First-principles data

According to r2SCAN+rVV10, NbSe4Ta (P-6m2) has a maximum spin moment within an atomic sphere of 0.51 μ_B.